DFT results

According to r2SCAN, ScHf₃Sn₂C₂ (P3m1) has a field gradient Vzz (Sc) of 1.46 ×10²¹ V/m², a field gradient's asymmetry (Sc) of 0.00, a quadrupole coupling size (Sc) of 7.74 MHz and a highest NQR line (Sc) of 1.66 MHz.
According to r2SCAN, MgIr4B4 (P42/nmc) has a field gradient Vzz (Mg) of -2.65 ×10²¹ V/m², a field gradient's asymmetry (Mg) of 0.00, a quadrupole coupling size (Mg) of 12.7 MHz, a highest NQR line (Mg) of 3.82 MHz and a field gradient Vzz (B) of 0.63 ×10²¹ V/m².
At the r2SCAN level, Cs₂RbCdF₆ (Fm-3m) shows a field gradient Vzz (Cs) of 0.00 ×10²¹ V/m², a field gradient Vzz (Rb) of 0.00 ×10²¹ V/m², a field gradient Vzz (Cd) of 0.00 ×10²¹ V/m², a field gradient Vzz (F) of 11.1 ×10²¹ V/m² and a field gradient's asymmetry (F) of 0.00.
At the r2SCAN level, LaCu₂ (P6/mmm) shows a field gradient Vzz (La) of -0.37 ×10²¹ V/m², a field gradient's asymmetry (La) of 0.00, a quadrupole coupling size (La) of 1.83 MHz, a highest NQR line (La) of 0.393 MHz, a field gradient Vzz (Cu) of 5.97 ×10²¹ V/m² and a field gradient's asymmetry (Cu) of 0.00.
According to r2SCAN, Li₇CrN₄ (P4₂/nmc) has a field gradient Vzz (Cr) of -6.91 ×10²¹ V/m², a field gradient's asymmetry (Cr) of 0.00, a quadrupole coupling size (Cr) of 25.1 MHz, a highest NQR line (Cr) of 12.5 MHz, a field gradient Vzz (N) of -0.98 ×10²¹ V/m² and a field gradient's asymmetry (N) of 0.09.
At the r2SCAN level, SrAu₅Ge₂ (Immm) shows a field gradient Vzz (Sr) of 2.96 ×10²¹ V/m², a field gradient's asymmetry (Sr) of 0.41, a quadrupole coupling size (Sr) of 21.9 MHz, a highest NQR line (Sr) of 3.59 MHz, a field gradient Vzz (Ge) of 8.46 ×10²¹ V/m² and a field gradient's asymmetry (Ge) of 0.53.
At the r²SCAN+U level, ordered CrSn₀.₅Ge₀.₅O₄ (C2/m) shows a field gradient Vzz (Ge) of 6.23 ×10²¹ V/m², a field gradient's asymmetry (Ge) of 0.25, a quadrupole coupling size (Ge) of 29.5 MHz and a highest NQR line (Ge) of 4.89 MHz.
According to r²SCAN+rVV10, HfVTe₄ (P2/m) has a field gradient Vzz (Hf) of -13.9 ×10²¹ V/m², a field gradient's asymmetry (Hf) of 0.37, a quadrupole coupling size (Hf) of 1132 MHz, a highest NQR line (Hf) of 239 MHz, a field gradient Vzz (V) of 3.32 ×10²¹ V/m² and a field gradient's asymmetry (V) of 0.81.